DFT results

Within DFT-r2SCAN, C$_{20}$H$_{14}$N$_4$O$_4$ in P$\bar{1}$ is found to have an E$_g$ (r2SCAN, no SOC) of 1.54 eV. Within DFT-r2SCAN, Li$_2$Ag$_4$P$_6$O$_{18}$·2H$_2$O in P$\bar{1}$ is found to have an E$_g$ (r2SCAN, no SOC) of 2.92 eV. K$_4$Pa$_3$NbO$_{12}$ in Im$\bar{3}$m was studied in DFT-r2SCAN, where its E$_g$ (r2SCAN, no SOC) equals 3.58 eV. Within DFT-r2SCAN, ZrTi2O6 in P1 is found to have an E$_g$ (r2SCAN, no SOC) of 3.16 eV.